[DFT (r2SCAN)] Nd2MgRuO6 (space group P2_1/c): site moments without 4f moments (Ru) = 1.15 μB